DFT results

Sr2Pd2Bi in Immm
functional: r2SCAN+rVV10
interband ε2 (3 eV): 7.7
interband ε2 (5 eV): 5.1

Au$_4$MgSr$_2$Si$_3$ in No. 115
functional: r2SCAN
interband ε2 (3 eV): 11
interband ε2 (5 eV): 5.8

Ni$_4$SrP$_3$ in No. 123
functional: r2SCAN
interband ε2 (0.5 eV): 76
interband ε2 (0.75 eV): 38
interband ε2 (1 eV): 25
interband ε2 (1.25 eV): 16
interband ε2 (1.5 eV): 18
interband ε2 (2 eV): 9.9

Ag$_2$Mg$_2$Sr in No. 139
functional: r2SCAN
interband ε2 (0.5 eV): 91
interband ε2 (0.75 eV): 38
interband ε2 (1 eV): 25
interband ε2 (1.25 eV): 18
interband ε2 (1.5 eV): 12
interband ε2 (2 eV): 4.6

CoNb$_4$P in No. 124
functional: r2SCAN
interband ε2 (3 eV): 20
interband ε2 (5 eV): 12

AlZnAg in No. 44
functional: r2SCAN
interband ε2 (3 eV): 14
interband ε2 (5 eV): 2.9

La4Au2O in Cmce
functional: r2SCAN
interband ε2 (3 eV): 5.2
interband ε2 (5 eV): 5.6

Al$_3$Co$_3$Si in No. 166
functional: r2SCAN
interband ε2 (0.5 eV): 32
interband ε2 (0.75 eV): 23
interband ε2 (1 eV): 14
interband ε2 (1.25 eV): 15
interband ε2 (1.5 eV): 14
interband ε2 (2 eV): 11